According to DFT-r2SCAN, Ti2CuAl3 (R-3m) has a states at the Fermi level per eV per atom of its element (Ti 3d) of 0.81, a states at the Fermi level per eV per atom of its element (Cu 3d) of 0.072 and a states at the Fermi level per eV per atom of its element (Al 3p) of 0.14.
According to DFT-r2SCAN, Y2Mg3Ag2 (C2/m) has an interband ε2 (0.5 eV) of 73, an interband ε2 (0.75 eV) of 50, an interband ε2 (1 eV) of 42, an interband ε2 (1.25 eV) of 28, an interband ε2 (1.5 eV) of 24 and an interband ε2 (2 eV) of 15.
According to DFT-r2SCAN, the NiSi$_2$/BAs(110) contact has an interface energy of 1.28 J/m².
At the DFT-r2SCAN level, NbMn$_2$P$_{12}$ (C2/c) shows a shear modulus of 117 GPa, a Young's modulus of 275 GPa, a Poisson ratio of 0.17, a density of 4.25 g/cm³, a hydrostatic bulk modulus of 139 GPa and a universal anisotropy index of 0.11.
According to r2SCAN+rVV10, Fm-3m Pt(100) on Fm-3m NdS(100) has a work of separation of 3.39 J/m², a shortest distance across of 3.02 Å and a contact potential of 3.31 eV.
At the r2SCAN+U level, Ca$_2$Ni$_2$O$_5$ (Pbam) shows a plasma frequency of 1.74 eV, a rms Fermi velocity of 2.19 ×10⁵ m/s, a resistivity times mean free path of 45.3 ×10⁻¹⁶ Ω m², a lowest plasma frequency of 0.97 eV, a highest plasma frequency of 2.68 eV and a resistivity times mean free path along best axis of 22.9 ×10⁻¹⁶ Ω m².
According to DFT-r2SCAN, a (131)-oriented surface of HfGeSi (Cmcm) has a work function of 4.41 eV.
At the PBEsol+D3 level, Mg3Cd3S4Se2 (P3m1) (+1.5% biaxial strain in the (0001) plane) shows a mean electron effective mass of 0.17 m_e.
According to r2SCAN+rVV10, Na$_6$MnTe$_4$ (P6$_3$mc) has a gap slope with pressure of 68.8 meV/GPa, a theoretical gap slope with log volume of -1.50 eV, a theoretical least direct gap slope with log volume of -1.50 eV, a log moment slope with log volume of 0.02 and a hydrostatic bulk modulus of 21.8 GPa.
According to DFT-r2SCAN, beta-MgAgSb (P4/nmm) has a field gradient Vzz (Mg) of -0.11 ×10²¹ V/m², a field gradient's asymmetry (Mg) of 0.00, a quadrupole coupling size (Mg) of 0.536 MHz, a highest NQR line (Mg) of 0.161 MHz, a field gradient Vzz (Ag) of -1.79 ×10²¹ V/m² and a field gradient's asymmetry (Ag) of 0.00.
According to r2SCAN+rVV10, a (100)-oriented surface of HgCd$_3$Te$_4$ (P-43m) (outermost layer Cd (out of HgCd), subsurface 2 Te, from the bulk band edges) has a surface ionization energy of 5.22 eV.
According to mBEEF, Ba$_2$ZrS$_2$Te$_2$ (I4/mmm) ([001] axis strained uniaxially by +1.5%) has a volume of 32.7 Å³/atom.